First-principles data

At the r²SCAN+rVV10 level, CaPb3Br8 in R-3m shows a cell volume (hexagonal axes) of 1238 Å³ and a number of formula units Z of 3. According to r²SCAN+rVV10, antifluorite K2O in Fm-3m has a cell volume of 252.8 Å³ and a number of atoms in the cell of 12. According to MACE-MPA-0 (machine-learned potential), SrPt2SiAl in I-4m2 has a cell volume of 196.4 Å³, a number of formula units Z of 2 and a volume per atom of 19.64 Å³. At the DFT-r2SCAN level, ordered Zr1.5Ti0.5C in R3m shows a cell volume (hexagonal axes) of 292.9 Å³ and a number of atoms in the cell of 18. At the DFT-r2SCAN level, Pd9InSn2 in P-3m1 shows a cell volume of 192.1 Å³ and a number of formula units Z of 1. At the DFT-r2SCAN level, PdGa5Al3O14 in P1 shows a cell volume (Z = 1) of 216.9 Å³ and a volume per atom of 9.430 Å³. At the DFT-PBEsol level, GeSiS4 in I-4 shows a cell volume of 270.2 Å³ and a number of formula units Z of 2. At the DFT-r2SCAN level, WIr2 in Pbcm shows a cell volume of 352.3 Å³, a number of formula units Z of 8 and a volume per atom of 14.68 Å³.